Calculations on PbNbS2 (P63/mmc) with r2SCAN yield a volume of the conventional unit cell (Z = 2) of 176.1 Å³.